First-principles data

Task: estimate the PET-OMat-S (machine-learned potential) result for Co3Ir (space group Pm-3m, cubic).
Answer: conventional cell volume 47.35 Å³ and number of formula units Z 1

Q: What does DFT (r2SCAN) give for Ba3CrO6 (space group Cmc21, orthorhombic)?
A: The unit-cell volume is 808.4 Å³ and the number of formula units Z is 4.

Task: estimate the MACE-MPA-0 (machine-learned potential) result for CoIrTa (space group Pmma, orthorhombic).
Answer: unit cell volume 171.0 Å³, number of formula units Z 4 and volume per atom 14.25 Å³

Task: estimate the PBE+D3(BJ) result for LaIBr (space group P63mc).
Answer: conventional cell volume (6 atoms) 215.4 Å³ and volume per atom 35.91 Å³

Task: estimate the PET-OMat-S (machine-learned potential) result for F4Mn3O2 (space group Pmn21, orthorhombic).
Answer: volume of the conventional unit cell 217.8 Å³ and number of atoms in the cell 18

Task: estimate the rigid-ion Morse (force field) result for O8Si3Sn (space group C2/m, monoclinic).
Answer: volume of the unit cell (24 atoms) 220.1 Å³

Task: estimate the DFT (r2SCAN) result for lutetium pyrogermanate (space group P21, monoclinic).
Answer: cell volume (Z = 4) 482.7 Å³

Task: estimate the hybrid DFT (HSE06) result for Cd2SSeTe2Zn2 (space group Pm, monoclinic).
Answer: volume of the conventional unit cell 224.2 Å³ and number of atoms in the cell 8

Q: What does r2SCAN+U give for CeNiO6Pu (space group P-31c, trigonal)?
A: The unit cell volume is 239.9 Å³, the number of atoms in the cell is 18 and the volume per atom is 13.33 Å³.

Task: estimate the DFT (PBE) result for Co13Fe4PrTm (space group R3m, rhombohedral).
Answer: unit cell volume (hexagonal axes, Z = 3) 739.3 Å³

Q: What does DFT (r2SCAN) give for AuNi2Y3 (space group P4/mmm, tetragonal)?
A: The cell volume V is 122.7 Å³ and the number of formula units Z is 1.

Q: What does PBE+D3 give for chalcopyrite CuSe2Tl?
A: The unit cell volume (Z = 4) is 408.8 Å³.

Task: estimate the DFT (r2SCAN) result for CMg2Sc6 (space group Fm-3m, cubic).
Answer: volume of the conventional unit cell 789.1 Å³, number of atoms in the cell 36 and volume per atom 21.92 Å³

Task: estimate the r2SCAN+rVV10 result for C4H16Cl2CuN4O8 (space group P-1, triclinic).
Answer: unit cell volume 306.6 Å³, number of atoms in the cell 35 and volume per atom 8.760 Å³

Q: What does r2SCAN+rVV10 give for CuRh2Sr4Zn (space group P-6m2, hexagonal)?
A: The unit cell volume is 250.5 Å³, the number of atoms in the cell is 8 and the volume per atom is 31.31 Å³.

Task: estimate the hybrid DFT (HSE06) result for Ca2Rh3Zn (space group R-3m, rhombohedral).
Answer: cell volume (hexagonal axes, Z = 3) 319.1 Å³

Task: estimate the SOGGA result for AlBiO6Pb2 (space group Fm-3m, cubic).
Answer: unit cell volume 505.9 Å³ and number of formula units Z 4

Q: What does DFT (r2SCAN) give for V4CrFe3 (space group C2)?
A: The conventional cell volume (Z = 2) is 186.5 Å³.

Task: estimate the B3LYP result for Cs2PdSe8 (space group I41/acd).
Answer: unit cell volume (88 atoms) 3450 Å³

Q: What does DFT (PBEsol) give for BiAlPAs (space group Cm)?
A: The unit-cell volume is 428.2 Å³ and the number of formula units Z is 4.

Task: estimate the DFT-LDA result for TiZnZr (space group I4mm, tetragonal).
Answer: unit cell volume (6 atoms) 102.3 Å³

Task: estimate the BEEF-vdW result for In2Sb2Se5Te (space group Pm, monoclinic).
Answer: unit cell volume 303.4 Å³ and number of formula units Z 1

Task: estimate the PET-OMat-S (machine-learned potential) result for LiFeF6 (space group R-3).
Answer: unit cell volume (hexagonal axes) 297.3 Å³, number of atoms in the cell 24 and volume per atom 12.39 Å³

Q: What does DFT (PBE) give for NbO7Y3 (space group Cmcm, orthorhombic)?
A: The unit-cell volume (Z = 4) is 588.0 Å³.

Task: estimate the DFT (r2SCAN) result for ZrZnSb2 (space group P4/mmm).
Answer: unit-cell volume (Z = 1) 87.52 Å³ and volume per atom 21.88 Å³

Task: estimate the optB86b-vdW result for thallium oxychloride (space group Pmmn, orthorhombic).
Answer: volume of the unit cell (Z = 2) 128.5 Å³

Q: What does PET-MAD-S 1.6 (machine-learned potential) give for Fr3RbAg4 (space group Pmmm)?
A: The conventional cell volume (Z = 1) is 352.2 Å³.

Q: What does DFT (PBEsol) give for KNaSe2Zn (space group C2/c, monoclinic)?
A: The volume of the unit cell is 549.6 Å³, the number of formula units Z is 4 and the volume per atom is 27.48 Å³.

Task: estimate the PET-OMat-S (machine-learned potential) result for MoTaW2 (space group P4/mmm, tetragonal).
Answer: unit cell volume 66.06 Å³ and number of atoms in the cell 4

Task: estimate the Stillinger-Weber (force field) result for CdZnSeTe (space group R3m).
Answer: volume of the unit cell (hexagonal axes) 336.9 Å³ and number of formula units Z 3

Q: What does DFT-LDA give for BiS4SbSn (space group R3m, rhombohedral)?
A: The cell volume V (hexagonal axes, 21 atoms) is 494.9 Å³.

Q: What does r2SCAN+rVV10 give for PbSnS2 (space group Pmn21)?
A: The volume of the unit cell (Z = 2) is 203.0 Å³ and the volume per atom is 25.37 Å³.